Computed values

We ran r2SCAN+rVV10 on monoclinic As2Se3 and found that its mean on site force constant (As) is 148 N/m and its mean on site force constant (Se) is 112 N/m.
When KTbS2 [R-3m, No. 166] is calculated with r2SCAN+rVV10, the mean on site force constant (K) is 42 N/m, the mean on site force constant (Tb) is 138 N/m and the mean on site force constant (S) is 99 N/m.
We ran r²SCAN on Zr3TaC4 [Cmmm] and found that its mean on site force constant (Zr) is 282 N/m, its mean on site force constant (Ta) is 230 N/m and its mean on site force constant (C) is 218 N/m.
We ran r2SCAN+rVV10 on CaMg2SbAs [P3m1, No. 156] and found that its mean on site force constant (Ca) is 60 N/m, its mean on site force constant (Mg) is 82 N/m, its mean on site force constant (Sb) is 113 N/m and its mean on site force constant (As) is 96 N/m.
When Mn2GaGe [I4mm, No. 107] is calculated with r²SCAN, the mean on site force constant (Mn) is 115 N/m, the mean on site force constant (Ga) is 99 N/m and the mean on site force constant (Ge) is 112 N/m.
When Hg2Ge2AsP3 [C2] is calculated with r²SCAN, the mean on site force constant (Hg) is 76 N/m, the mean on site force constant (Ge) is 188 N/m, the mean on site force constant (As) is 161 N/m and the mean on site force constant (P) is 167 N/m.
When CsFeMo2O8 [P-3] is calculated with r2SCAN+U, the mean on site force constant (Cs) is 28 N/m, the mean on site force constant (Fe) is 230 N/m, the mean on site force constant (Mo) is 974 N/m and the mean on site force constant (O) is 259 N/m.
We ran r²SCAN on Pu2Pd2In [P4/mbm, No. 127] and found that its mean on site force constant (Pu) is 86 N/m, its mean on site force constant (Pd) is 65 N/m and its mean on site force constant (In) is 59 N/m.
When Ba3LaInSe6 [R-3c, No. 167] is calculated with r2SCAN+rVV10, the mean on site force constant (Ba) is 59 N/m, the mean on site force constant (La) is 118 N/m, the mean on site force constant (In) is 100 N/m and the mean on site force constant (Se) is 77 N/m.
We ran r²SCAN on ordered Ge0.125Si0.875O2 [P3_121, No. 152] and found that its mean on site force constant (Ge) is 662 N/m, its mean on site force constant (Si) is 777 N/m and its mean on site force constant (O) is 404 N/m.
We ran r²SCAN on Sr4Cu2O7 [P2_1/c, No. 14] and found that its mean on site force constant (Sr) is 124 N/m, its mean on site force constant (Cu) is 359 N/m and its mean on site force constant (O) is 151 N/m.
When C26H20CoN10S2 [C2/m] is calculated with r2SCAN+rVV10, the mean on site force constant (Co) is 163 N/m, the mean on site force constant (C) is 808 N/m, the mean on site force constant (N) is 700 N/m, the mean on site force constant (H) is 230 N/m and the mean on site force constant (S) is 213 N/m.
We ran r2SCAN+U on AlWO4 [C2/m, No. 12] and found that its mean on site force constant (Al) is 287 N/m, its mean on site force constant (W) is 645 N/m and its mean on site force constant (O) is 284 N/m.
We ran r²SCAN on Na5Co2S4Br [I4mm, No. 107] and found that its mean on site force constant (Na) is 36 N/m, its mean on site force constant (Co) is 127 N/m, its mean on site force constant (S) is 106 N/m and its mean on site force constant (Br) is 33 N/m.
We ran r²SCAN on Ca2RhSbO6 [P21/c] and found that its mean on site force constant (Ca) is 137 N/m, its mean on site force constant (Rh) is 431 N/m, its mean on site force constant (Sb) is 553 N/m and its mean on site force constant (O) is 204 N/m.
When Pt8In2As [P4/mmm, No. 123] is calculated with r²SCAN, the mean on site force constant (Pt) is 147 N/m, the mean on site force constant (In) is 135 N/m and the mean on site force constant (As) is 173 N/m.
When CsSb2S4 [P-1, No. 2] is calculated with r2SCAN+rVV10, the mean on site force constant (Cs) is 34 N/m, the mean on site force constant (Sb) is 139 N/m and the mean on site force constant (S) is 107 N/m.
We ran r²SCAN on TlH2PO3 [Pna2_1, No. 33] and found that its mean on site force constant (Tl) is 39 N/m, its mean on site force constant (H) is 171 N/m, its mean on site force constant (P) is 962 N/m and its mean on site force constant (O) is 360 N/m.
We ran r²SCAN on CsTl(SO4)2 [P-3, No. 147] and found that its mean on site force constant (Cs) is 30 N/m, its mean on site force constant (Tl) is 221 N/m, its mean on site force constant (S) is 1167 N/m and its mean on site force constant (O) is 343 N/m.
We ran r2SCAN+rVV10 on K2Cd(SeCN)4·2H2O [C2/c] and found that its mean on site force constant (K) is 36 N/m, its mean on site force constant (Cd) is 84 N/m, its mean on site force constant (C) is 717 N/m, its mean on site force constant (O) is 548 N/m, its mean on site force constant (N) is 599 N/m and its mean on site force constant (H) is 264 N/m.
When LiAlSi [F-43m, No. 216] is calculated with r²SCAN, the mean on site force constant (Li) is 49 N/m, the mean on site force constant (Al) is 122 N/m and the mean on site force constant (Si) is 152 N/m.
When CoMnTeO6 [P42nm] is calculated with r2SCAN+U, the mean on site force constant (Co) is 230 N/m, the mean on site force constant (Mn) is 397 N/m, the mean on site force constant (Te) is 622 N/m and the mean on site force constant (O) is 232 N/m.
When α-BeCl2 [Ibam] is calculated with r2SCAN+rVV10, the mean on site force constant (Be) is 150 N/m and the mean on site force constant (Cl) is 110 N/m.
When NdS2 [P2_1/c, No. 14] is calculated with r²SCAN, the mean on site force constant (Nd) is 125 N/m and the mean on site force constant (S) is 114 N/m.
We ran r2SCAN+rVV10 on Cs2IrBr4Cl2 [I4/mmm, No. 139] and found that its mean on site force constant (Cs) is 28 N/m, its mean on site force constant (Ir) is 306 N/m, its mean on site force constant (Br) is 77 N/m and its mean on site force constant (Cl) is 79 N/m.
We ran r2SCAN+rVV10 on Y2SiCl2 [P-3m1] and found that its mean on site force constant (Y) is 117 N/m, its mean on site force constant (Si) is 135 N/m and its mean on site force constant (Cl) is 56 N/m.
When Ca4VF10 [C2/m, No. 12] is calculated with r2SCAN+U, the mean on site force constant (Ca) is 143 N/m, the mean on site force constant (V) is 160 N/m and the mean on site force constant (F) is 94 N/m.
We ran r²SCAN on Cu2Sb-type MnAlGe [P4/nmm] and found that its mean on site force constant (Mn) is 159 N/m, its mean on site force constant (Al) is 116 N/m and its mean on site force constant (Ge) is 149 N/m.
We ran r²SCAN on CrRh3 [Pm-3m] and found that its mean on site force constant (Cr) is 131 N/m and its mean on site force constant (Rh) is 187 N/m.
When C2H3N3S [P2_1/c, No. 14] is calculated with r2SCAN+rVV10, the mean on site force constant (C) is 730 N/m, the mean on site force constant (H) is 238 N/m, the mean on site force constant (N) is 656 N/m and the mean on site force constant (S) is 302 N/m.
We ran r²SCAN on SrAl2S4 [Cccm] and found that its mean on site force constant (Sr) is 59 N/m, its mean on site force constant (Al) is 215 N/m and its mean on site force constant (S) is 145 N/m.